First-principles data

Task: estimate the DFT-r2SCAN result for MgZn3O4 (Pm-3m).
Answer: unit cell volume 76.96 Å³, number of formula units Z 1 and volume per atom 9.620 Å³

Task: estimate the PET-OMAD-S+D3(BJ) (machine-learned potential) result for Mg2HfZrN4 (P2/m).
Answer: cell volume V (8 atoms) 87.26 Å³